Simulation summary

compound & space group & measured & theory & result \\
\hline
tetragonal AlPd2La2 & P4/mbm, no. 127 & - & DFT (r2SCAN) & energy above hull 55 meV/atom; cohesive energy 4.72 eV/atom; states at Fermi level 0.63 per eV per atom; unenhanced Sommerfeld coefficient 7.35 mJ/(mol K²); density 7.20 g/cm³ \\
monoclinic NpAcBa2N4 & P2/m, no. 10 & - & DFT (r2SCAN) & energy above hull 91 meV/atom; cohesive energy 5.00 eV/atom; states at Fermi level 0.21 per eV per atom; unenhanced Sommerfeld coefficient 3.92 mJ/(mol K²); density 8.45 g/cm³; formation energy with spin-orbit coupling -1.130 eV/atom \\
tetragonal GaZr4Ge & I422, no. 97 & - & DFT (r2SCAN) & energy above hull 0.0 meV/atom; cohesive energy 5.59 eV/atom; states at Fermi level 0.72 per eV per atom; unenhanced Sommerfeld coefficient 10.20 mJ/(mol K²); density 6.96 g/cm³ \\
breithauptite (NiSb) & P63/mmc & density 8.629 g/cm³ (breithauptite, calculated from X-ray cell), formation enthalpy -66.2 kJ/mol (γ) & DFT (r2SCAN) & energy above hull 0.0 meV/atom; cohesive energy 3.85 eV/atom; states at Fermi level 0.43 per eV per atom; unenhanced Sommerfeld coefficient 2.02 mJ/(mol K²); density 8.75 g/cm³; formation energy with spin-orbit coupling -0.250 eV/atom \\
Bi2IrO6 & Pc & - & DFT (r2SCAN) & energy above hull 16 meV/atom; cohesive energy 4.24 eV/atom; states at Fermi level 0.07 per eV per atom; unenhanced Sommerfeld coefficient 1.62 mJ/(mol K²); density 10.04 g/cm³; formation energy with spin-orbit coupling -0.954 eV/atom \\
orthorhombic GaIn3La8 & Cmc2_1, no. 36 & - & DFT (r2SCAN) & energy above hull 7 meV/atom; cohesive energy 3.95 eV/atom; states at Fermi level 0.98 per eV per atom; unenhanced Sommerfeld coefficient 27.8 mJ/(mol K²); density 6.55 g/cm³ \\
Nb2CoAs & P21/m & - & DFT (r2SCAN) & energy above hull 34 meV/atom; cohesive energy 5.56 eV/atom; states at Fermi level 0.44 per eV per atom; unenhanced Sommerfeld coefficient 4.20 mJ/(mol K²); density 8.59 g/cm³ \\
tetragonal Nb5Ba3O15 & P4/mbm, no. 127 & - & DFT (r2SCAN) & energy above hull 1 meV/atom; cohesive energy 6.64 eV/atom; states at Fermi level 0.11 per eV per atom; unenhanced Sommerfeld coefficient 6.0 mJ/(mol K²); density 5.82 g/cm³ \\